Calculated properties

[DFT-r2SCAN] Ag4GeP10 (space group R3m): F_vib(50 K) = 44 meV atom⁻¹, F_vib(100 K) = 41 meV atom⁻¹, F_vib(200 K) = 25 meV atom⁻¹, F_vib(298 K) = -1 meV atom⁻¹, F_vib(600 K) = -118 meV atom⁻¹, F_vib(1000 K) = -333 meV atom⁻¹
[DFT-HSE06] a-Si4N2O5, molybdenum incorporated on the silicon site (Mo_Si), avg. over sites (remark: this method failed its lab check in oxides; a learned potential made the glass; HSE06 spreads holes too much in silica): E(0/+) - E_VBM = 1.81 eV, E_CBM - E(0/+) = 3.65 eV, E(-/0) - E_VBM = 3.77 eV, E_CBM - E(-/0) = 1.69 eV
[DFT-r2SCAN] Tm2OsB6 (space group Pbam): free-carrier plasma energy without interband screening = 1.73 eV, minimum unscreened plasma energy over polarizations = 1.29 eV, energy of the lowest plasmon mode = 20.96 eV, solar absorptance of an opaque sample = 57 %, visible light transmittance of a 10 nm film = 27 %, spectral extent of optical hyperbolicity = 0.00 eV
[DFT-HSE06] 2H-WSe2, scandium incorporated on the tungsten sublattice (Sc_W) (remark: further charges may be stable): E_ZPL (electron capture, initial charge 0) = 1.06 eV, lattice relaxation energy for electron capture by the 0 charge state = 0.02 eV, PL band maximum ħω_max for radiative capture of a CBM electron in charge state 0 = 1.04 eV, emission FWHM at 300 K for electron capture in charge state 0 = 0.08 eV
[r²SCAN+DMFT at 600 K with J = 0.2 eV and a fixed double counting] Mg7Mn4AlH24 (space group P-42m), j: 0.2, double counting: fixed, bands: r2scan, kelvin: 600: percentage of magnetic-ion-derived states at the poorer edge of the DMFT gap Eg, reported as 0 if Eg is zero or set by a wide band = 0.00 %
[DFT-r2SCAN] Pt2Si (space group Fm-3m), (331)-oriented surface: workfunction = 5.15 eV; vs experiment: Pt2Si (I4/mmm): work function = 5.6 eV (approximate mid-value of reported values)
[DFT-PBEsol] L21 MnCo2Ti, cell parameters taken from MnCo2Sn: lowest zone-centre optic mode frequency (negative when imaginary) = 191.6 cm-1
[rVV10] C10H8Cl2F2N2Pt (space group P-1), at 0.5 GPa: electron effective mass = 1.91 m_e